First-principles data

When Ba3ScAl2O8 in C2/m is calculated with r²SCAN, the electrons per atom (filled shells, O 2p) is 5.2 and the band centre from the valence band top (filled shells, O 2p) is -1.59 eV. When C7H4N2O2Se in P21 is calculated with r2SCAN+rVV10, the electrons per atom (filled shells, C 2p) is 2.7, the band centre from the valence band top (filled shells, C 2p) is -4.60 eV, the electrons per atom (filled shells, H 1s) is 0.7, the band centre from the valence band top (filled shells, H 1s) is -5.79 eV, the electrons per atom (filled shells, O 2p) is 4.4 and the band centre from the valence band top (filled shells, O 2p) is -3.57 eV. We ran r2SCAN+rVV10 on C5H5N6NaO in P21/c and found that its electrons per atom (filled shells, C 2p) is 2.6, its band centre from the valence band top (filled shells, C 2p) is -5.12 eV, its electrons per atom (filled shells, O 2p) is 5.1, its band centre from the valence band top (filled shells, O 2p) is -3.23 eV, its electrons per atom (filled shells, N 2p) is 3.5 and its band centre from the valence band top (filled shells, N 2p) is -3.40 eV. When C8H12Ag2FeN4O2S2 in P21/c is calculated with r2SCAN+rVV10, the electrons per atom (filled shells, S 3p) is 2.7 and the band centre from the valence band top (filled shells, S 3p) is -5.86 eV. We ran r²SCAN on Al4Cu3La2Pd in P-4m2 and found that its electrons per atom (filled shells, Cu 3d) is 9.7, its band centre from the Fermi level (filled shells, Cu 3d) is -3.35 eV, its electrons per atom (filled shells, Al 3p) is 2.3 and its band centre from the Fermi level (filled shells, Al 3p) is -2.53 eV. When Rb2OsBr5Cl in I4mm is calculated with r2SCAN+rVV10, the electrons per atom (filled shells, Rb 4p) is 6.0, the band centre from the valence band top (filled shells, Rb 4p) is -10.42 eV, the electrons per atom (filled shells, Os 5d) is 6.2, the band centre from the valence band top (filled shells, Os 5d) is -3.42 eV, the electrons per atom (filled shells, Br 4p) is 5.4 and the band centre from the valence band top (filled shells, Br 4p) is -2.80 eV. When AgCaCl6Cu2 in P-1 is calculated with r2SCAN+U, the electrons per atom (filled shells, Ag 4d) is 9.9, the band centre from the valence band top (filled shells, Ag 4d) is -2.01 eV, the electrons per atom (filled shells, Cu 3d) is 9.6, the band centre from the valence band top (filled shells, Cu 3d) is -2.19 eV, the electrons per atom (filled shells, Cl 3p) is 5.6 and the band centre from the valence band top (filled shells, Cl 3p) is -2.84 eV. We ran r2SCAN+rVV10 on C16H8O10Sc2 in I4122 and found that its electrons per atom (filled shells, O 2p) is 4.8 and its band centre from the valence band top (filled shells, O 2p) is -3.12 eV. When K2CdCr2O8·2H2O in P-1 is calculated with r²SCAN, the electrons per atom (filled shells, K 3p) is 6.0, the band centre from the valence band top (filled shells, K 3p) is -10.79 eV, the electrons per atom (filled shells, Cd 4d) is 9.9, the band centre from the valence band top (filled shells, Cd 4d) is -5.88 eV, the electrons per atom (filled shells, Cr 3d) is 3.9 and the band centre from the valence band top (filled shells, Cr 3d) is -3.44 eV. When Ir3La2Si in R-3m is calculated with r²SCAN, the electrons per atom (filled shells, Si 3p) is 2.8 and the band centre from the Fermi level (filled shells, Si 3p) is -3.99 eV. When Gd3AuO6 in P-1 is calculated with r²SCAN, the electrons per atom (filled shells, O 2p) is 4.9 and the band centre from the valence band top (filled shells, O 2p) is -2.07 eV. We ran r²SCAN on TlSmW2O8 in C2/c and found that its electrons per atom (filled shells, Tl 6s) is 1.9, its band centre from the valence band top (filled shells, Tl 6s) is -1.99 eV, its electrons per atom (filled shells, Tl 6p) is 0.4, its band centre from the valence band top (filled shells, Tl 6p) is -2.88 eV, its electrons per atom (filled shells, Sm 5d) is 1.1 and its band centre from the valence band top (filled shells, Sm 5d) is -2.94 eV. When Al3Pd12Sb in P4/mmm is calculated with r²SCAN, the electrons per atom (filled shells, Pd 4d) is 9.3, the band centre from the Fermi level (filled shells, Pd 4d) is -2.85 eV, the electrons per atom (filled shells, Al 3p) is 1.9, the band centre from the Fermi level (filled shells, Al 3p) is -3.90 eV, the electrons per atom (filled shells, Sb 5s) is 1.6 and the band centre from the Fermi level (filled shells, Sb 5s) is -9.76 eV. We ran r2SCAN+rVV10 on C8H23Cl2N3V in Cc and found that its electrons per atom (filled shells, N 2p) is 3.5, its band centre from the valence band top (filled shells, N 2p) is -5.14 eV, its electrons per atom (filled shells, H 1s) is 0.6, its band centre from the valence band top (filled shells, H 1s) is -5.84 eV, its electrons per atom (filled shells, V 3d) is 3.4 and its band centre from the valence band top (filled shells, V 3d) is -2.41 eV. When MnNiPtV in Pmmm is calculated with r²SCAN, the electrons per atom (filled shells, Pt 5d) is 9.0 and the band centre from the Fermi level (filled shells, Pt 5d) is -4.23 eV. When Co9MnVW in R3m is calculated with r²SCAN, the electrons per atom (filled shells, Co 3d) is 7.8 and the band centre from the Fermi level (filled shells, Co 3d) is -2.46 eV.